Calculated properties

[DFT-r2SCAN] amorphous Hf53Al25Lu22 oxide (remark: a learned potential made the glass): static dielectric constant = 16.2
[DFT-r2SCAN] glassy S0.7Sb0.22Ge0.08 (remark: a learned potential made the glass): static dielectric constant = 12.253
[DFT-r2SCAN] glassy Ga0.52Zn0.27Sn0.16In0.05O1.45 (remark: a learned potential made the glass): static dielectric constant = 13.126
[DFT-r2SCAN] glassy In0.49Zn0.22Sn0.17W0.12O1.66 (remark: a learned potential made the glass): static dielectric constant = 16.188